DFT results

## Na3AsSe4 (space group I-43m, cubic)
r2SCAN+rVV10 results
conventional cell volume: 389.4 Å³
number of atoms in the cell: 16
volume per atom: 24.34 Å³

## B6P3AsSb2 (space group P3m1, trigonal)
r2SCAN+D4 results
conventional cell volume (Z = 1): 167.7 Å³
volume per atom: 13.97 Å³

## Co2NiAl3 (space group P4/mmm, tetragonal)
MEAM (force field) results
conventional cell volume (Z = 1): 70.83 Å³

## RbLa3In2Te3 (space group P3m1)
r2SCAN+rVV10 results
conventional cell volume: 317.5 Å³
number of formula units Z: 1

## L12 NbCo3 (space group Pm-3m)
hybrid DFT (HSE06) results
conventional cell volume: 46.00 Å³
number of atoms in the cell: 4
volume per atom: 11.50 Å³

## Ce2FeSb4 (space group P-4m2, tetragonal)
DFT (r2SCAN) results
conventional cell volume: 192.2 Å³
number of atoms in the cell: 7
volume per atom: 27.46 Å³

## Ge4Si5C3 (space group P3m1, trigonal)
r2SCAN+D3(BJ) results
conventional cell volume (12 atoms): 201.7 Å³

## Cs2PbF6 (space group P-3m1, trigonal)
hybrid DFT (HSE06) results
conventional cell volume: 186.4 Å³
number of atoms in the cell: 9

## Ca2MgZn4ON4 (space group P21/m)
DFT (r2SCAN) results
conventional cell volume: 285.6 Å³
number of atoms in the cell: 24

## WMoRu4Rh2 (space group Amm2, orthorhombic)
DFT-PBEsol results
conventional cell volume: 220.8 Å³
number of formula units Z: 2

## tetragonal SrC2 (space group I4/mmm)
revPBE results
conventional cell volume: 119.6 Å³
number of atoms in the cell: 6

## CeFe3B2 (space group Cmmm, orthorhombic)
DFT (r2SCAN) results
conventional cell volume (Z = 2): 138.5 Å³

## Y2ZrGeTe6 (space group C2/m, monoclinic)
r2SCAN+rVV10 results
conventional cell volume (20 atoms): 648.2 Å³

## Bi8Te9S3 (space group Pm)
vdW-DF2 results
conventional cell volume: 785.8 Å³
number of formula units Z: 1

## ordered MoS0.25Se1.75 (space group P3m1, trigonal)
GFN1-xTB (tight binding) results
remark: doubtful: it relaxed to a cell whose proportions differ from the given one's by over 8%
conventional cell volume (12 atoms): 239.5 Å³

## Y2Zn16Al (space group R3m)
DFT (r2SCAN) results
conventional cell volume (hexagonal axes): 884.6 Å³
number of atoms in the cell: 57